First-principles data

orthorhombic K<sub>2</sub>ZnSi (Cmcm) / derived from HSE06 under pressure (with r2SCAN's cells and pressures) / magnitude of the band gap volume deformation potential (HSE06): 0.71 eV